Calculated properties

Within rVV10, WMo3Te8 (Imm2) is found to have a cell volume V (24 atoms) of 638.6 Å³.